Calculated properties

r2SCAN gives K3OCl (space group R-3) a unit cell volume (hexagonal axes, 30 atoms) of 879.9 Å³.
r2SCANh predicts that Ba2TiO3(TeO3) (space group R3m) has a cell volume V (hexagonal axes, 30 atoms) of 453.0 Å³.
rev-vdW-DF2 gives Sn2SSe (space group Amm2) a unit cell volume (8 atoms) of 203.8 Å³.
r2SCAN gives Bi4MgO9 (space group P2/c) a volume of the conventional unit cell (Z = 2) of 398.2 Å³ and a volume per atom of 14.22 Å³.
HSE12+SOC predicts that Nb5Mo (space group Cmmm) has a unit-cell volume of 208.8 Å³, a number of atoms in the cell of 12 and a volume per atom of 17.40 Å³.
PET-OMAD-S+D3(BJ) (machine-learned potential) gives InGa2Se3 (space group C2/m) a unit cell volume (24 atoms) of 576.1 Å³ and a volume per atom of 24.00 Å³.
r2SCAN+U+rVV10 gives Mn2SnSiO6 (space group P2_1/c) a unit cell volume (40 atoms) of 479.6 Å³.
SevenNet-0 (machine-learned potential) predicts that NaLiTa2O6 (space group R3) has a unit cell volume (hexagonal axes) of 350.9 Å³, a number of formula units Z of 3 and a volume per atom of 11.70 Å³.
PET-MAD-S 1.6 (machine-learned potential) gives B7P3As2Sb2 (space group R3m) a volume of the conventional unit cell (hexagonal axes, 42 atoms) of 589.8 Å³.
r2SCAN+rVV10 gives LaNiSi (space group I41md) a unit cell volume of 242.6 Å³, a number of formula units Z of 4 and a volume per atom of 20.22 Å³.
PBE gives D03 FeCo3 a cell volume V of 179.8 Å³ and a number of formula units Z of 4.
LDA predicts that Re2S3Se (space group P3m1) has a cell volume of 101.0 Å³ and a number of formula units Z of 1.
HSE06 gives Fe3GaSi2 (space group P6/mmm) a conventional cell volume (6 atoms) of 84.53 Å³.
r2SCAN gives Na3LiF4 (space group Pm-3m) a unit cell volume (8 atoms) of 90.47 Å³.
PBEsol gives In5BSb6 (space group C222) a unit cell volume (24 atoms) of 749.0 Å³.
LDA gives ScSnTe (space group P4/nmm) a cell volume V of 140.3 Å³ and a number of formula units Z of 2.